Computed values

Crystal	Symmetry	Method	Result
ordered Mg0.8Zn0.2O	Immm, orthorhombic	DFT (LDA)	unit-cell volume 183.8 Å³; number of atoms in the cell 20; volume per atom 9.192 Å³
RbAgHfTe3	Cmcm	r²SCAN+rVV10	conventional cell volume 746.2 Å³; number of formula units Z 4
ordered Hf0.5Ti0.5Si2N4	Pm, monoclinic	DFT (PBEsol)	cell volume (14 atoms) 165.4 Å³; volume per atom 11.81 Å³
Rh3P2	P-4m2	hybrid DFT (HSE06)	cell volume V (5 atoms) 67.94 Å³; volume per atom 13.59 Å³